Calculated properties

sX-LDA run on LaCuF6 (R-3) (remark: other calculations of this phase find no net moment) finished: magnetic moment = 2.0 μB per formula unit
r²SCAN run on NbMnB4 (Pbam) (remark: the magnetic order is undecided) finished: magnetic moment per formula unit = 0.00 μB
r²SCAN run on GdAl2C (R-3m) finished: total spin moment per formula unit = 0.00 μB
GGA-PBE run on YCoSn (Pnma) finished: total spin moment = 0.00 μB per formula unit
vdW-DF2 run on CoPS3 (C2/m) (remark: in its own antiferromagnetic order) finished: net moment = 0.00 μB/formula unit
r²SCAN run on MnNiSn (F-43m) finished: net magnetic moment = 3.73 μB/formula unit
r²SCAN run on FeTe5 (Cmmm) (remark: another spin order may be lower) finished: net moment = 3.30 μB/formula unit
rev-vdW-DF2 run on α-SnSe (Pnma) finished: net moment = 0.00 μB/formula unit
GGA-PBEsol run on Tm2Au2In (P42/mnm) (remark: 4f moments left out) finished: net magnetic moment per f.u. = 0.00 Bohr magnetons
r2SCAN+U run on NiPdF6 (R-3) finished: net moment = 2.0 μB/formula unit
r²SCAN run on Mn2CoAu (P4/mmm) finished: magnetic moment = 0.00 μB/formula unit
r2SCAN+rVV10 run on soda niter (sodium nitrate) finished: total magnetic moment = 0.00 μB/formula unit
r²SCAN run on ScIn2 (Cmmm) finished: net moment = 0.00 μB/formula unit
r2SCAN+rVV10 run on CsRb2BN2 (I4/mmm) finished: total spin moment per formula unit = 0.00 μB
r2SCAN+rVV10 run on SbICl2 (P-1) finished: net moment = 0.00 μB/formula unit
r²SCAN run on Y12Ga3O5 (Ia-3d) finished: net magnetic moment = 0.00 μB/formula unit
GGA-PBEsol run on MnPd2Ga (I4/mmm) finished: magnetic moment = 4.07 μB per formula unit
r²SCAN run on Nb3Bi (P4/nmm) finished: total spin moment = 0.00 μB per formula unit
r2SCAN+U run on MgFeF6 (I4/mmm) finished: total magnetic moment per formula unit = 4.0 μB
PW91 run on MnPd2Li (Fm-3m) finished: net moment = 4.42 μB/formula unit
r²SCAN run on lanthanum iron arsenide oxide (P4/nmm) finished: magnetic moment per formula unit = 0.00 μB
r2SCAN+rVV10 run on TlSbO2 (C2/m) finished: magnetic moment per formula unit = 0.00 μB
rev-vdW-DF2 run on AuBrF (Ibam) finished: magnetic moment per formula unit = 0.00 μB
r²SCAN run on barium nickel fluoride (Cmc21) (remark: other calculations of this phase find no net moment) finished: net moment = 2.00 μB/formula unit
r²SCAN run on ThSi2 (I41/amd) finished: total magnetization = 0.00 μB per formula unit
r²SCAN run on Be2PN3 (Cmc21) finished: total magnetization = 0.00 μB per formula unit
r²SCAN run on dolomite-type barium titanium borate finished: magnetic moment = 0.00 μB/formula unit
r²SCAN run on Sm2MnFeO6 (P21/c) (remark: 4f moments left out) finished: magnetic moment = 0.00 μB/formula unit
HSE run on silver pyrosilicate (P2/c) finished: total spin moment = 0.00 μB/formula unit
PBE0 run on Ir3Ge7-type molybdenum antimonide finished: total magnetic moment per formula unit = 0.00 μB
HSE06+D3 run on ScI3 (P63/mmc) finished: magnetic moment = 0.00 μB per formula unit
GGA-PBE run on rhombohedral cadmium titanium oxide finished: magnetic moment per formula unit = 0.00 μB